DFT results

* fcc silver: PBE unit cell volume (4 atoms) 71.13 Å³, volume per atom 17.78 Å³
* orthorhombic boron phosphide (BP) (Fmm2): rev-vdW-DF2 unit cell volume 132.0 Å³, number of atoms in the cell 8, volume per atom 16.50 Å³
* trigonal LaAgCd2Te4 (P3m1): r2SCAN+rVV10 unit cell volume 273.7 Å³, number of atoms in the cell 8
* rhombohedral MgCdS2 (R3m): revTPSS unit cell volume (hexagonal axes) 291.4 Å³, number of formula units Z 3, volume per atom 24.28 Å³
* Ga4PN3 (P-43m): AM05 unit cell volume 108.4 Å³, number of atoms in the cell 8
* tetragonal AuGaTe2 (I-42m): r2SCAN+rVV10 unit cell volume 499.0 Å³, number of formula units Z 4
* cubic PrMg2 (Fd-3m): PBE unit cell volume (Z = 8) 662.6 Å³
* orthorhombic CoScVS4 (Imma): r2SCAN+rVV10 unit cell volume 523.9 Å³, number of formula units Z 4
* delafossite CuGaO2 (R-3m): SevenNet-l3i5 (machine-learned potential) unit cell volume (hexagonal axes) 136.2 Å³, number of formula units Z 3
* trigonal RbSrPt2As2 (P-3m1): r2SCAN unit cell volume 155.6 Å³, number of atoms in the cell 6
* rhombohedral PdPtH6 (R-3): PBEsol unit cell volume (hexagonal axes) 194.9 Å³, number of atoms in the cell 24, volume per atom 8.121 Å³
* rhombohedral Ba2Pt3Ag8Cd6 (R-3m): r2SCAN unit cell volume (hexagonal axes, 57 atoms) 1209 Å³
* NaCl-type scandium monoselenide: PET-OMAD-S (machine-learned potential) unit cell volume (Z = 4) 157.1 Å³
* orthorhombic PbHfS3 (Pnma): r2SCAN unit cell volume (Z = 4) 485.8 Å³
* tetragonal ZrGa2Ge (I4/mmm): r2SCAN+rVV10 unit cell volume (Z = 2) 137.1 Å³, volume per atom 17.14 Å³
* wurtzite CdSe (P63mc): rev-vdW-DF2 unit cell volume 116.6 Å³, number of atoms in the cell 4
* TiSiCSn (Pmm2): PBE unit cell volume 70.50 Å³, number of atoms in the cell 4
* cubic Sr3AsBr3 (Pm-3m): r2SCAN unit cell volume (Z = 1) 244.5 Å³
* rock-salt mercury selenide (Fm-3m): PET-MAD-S 1.6 (machine-learned potential) unit cell volume (8 atoms) 191.4 Å³, volume per atom 23.92 Å³
* orthorhombic HfAl3Si (Pmmm): r2SCAN unit cell volume 336.2 Å³, number of atoms in the cell 20
* trigonal RbLiZnO2 (P3m1): MACE-MPA-0 (machine-learned potential) unit cell volume (Z = 1) 70.27 Å³, volume per atom 14.05 Å³
* K2Na2Se3S3 (P1): r2SCAN+rVV10 unit cell volume 251.6 Å³, number of formula units Z 1
* TbTaO4 (C2/c): PBEsol unit cell volume 294.2 Å³, number of formula units Z 4
* hexagonal YHCl2 (P63/mmc): optB88-vdW unit cell volume 155.2 Å³, number of atoms in the cell 8
* cubic K2PdH6 (Fm-3m): PET-OMAD-S (machine-learned potential) unit cell volume (Z = 4) 527.7 Å³
* tetragonal MgCu2SiS4 (I-42m): N12 unit cell volume 290.2 Å³, number of formula units Z 2, volume per atom 18.14 Å³
* orthorhombic CaSnPbTe3 (Imm2): PBEsol unit cell volume 385.9 Å³, number of atoms in the cell 12, volume per atom 32.16 Å³
* orthorhombic Ba2HgGeO5 (Pmm2): r2SCAN unit cell volume (Z = 1) 155.7 Å³
* M-type hexaferrite BaFe12O19: rVV10 unit cell volume (Z = 2) 641.9 Å³
* Mo2C (P-31m): r2SCAN unit cell volume (Z = 3) 112.3 Å³
* LiRuGa2 (Fm-3m): PBE unit cell volume 223.4 Å³, number of atoms in the cell 16
* CuFe7Si4O16 (Pc): r2SCAN+U unit cell volume 612.6 Å³, number of formula units Z 2